First-principles data

TiRh6SiB3 (P-6m2) / r2SCAN / volume of the conventional unit cell (11 atoms) 129.5 Å³
MoGa2 (P6_3/mmc) / PET-MAD-S 1.6 (machine-learned potential) / volume of the conventional unit cell 197.7 Å³ / number of formula units Z 4
RhTl (P4/mmm) / r2SCAN+rVV10 / volume of the conventional unit cell 34.96 Å³ / number of atoms in the cell 2
Tl2HfBr2I4 (C2/m) / PBEsol / volume of the conventional unit cell (18 atoms) 645.9 Å³